Computed values

Crystal & Functional & Remark & Formation energy per atom (ΔE$_f$) [eV per atom] \\
\hline
a-As$_{48}$S$_{52}$ & r2SCAN+D3 & a learned potential made the glass & -0.044 \\